Computed values

AgAuF3 (No. 59) was studied in r2SCAN meta-GGA, where its magnetic moment equals 0.00 μ_B/atom.
LaCoNb2O7Br (P4/mmm) (+1.5% biaxial strain in the (001) plane, other dimensions held) was studied in HSE06 hybrid DFT, where its magnetic moment equals 0.25 μ_B/atom.